First-principles data

Compound	Space group	Case	Method	Result
Mg3Sc2TaN6	C2/m	-	r²SCAN	energy above hull (E_hull) 76 meV per atom; E_coh 5.60 eV atom⁻¹; density of states at the Fermi level 0.28 per eV per atom; unenhanced Sommerfeld coefficient γ 8.0 mJ/(mol K²); density 5.49 g/cm^3; heat of formation with spin-orbit effects included -1.439 eV atom⁻¹
1T-VSe₂	-	at 1 GPa	PBEsol+DMFT	Sommerfeld coefficient γ 11.520 mJ/(mol K²)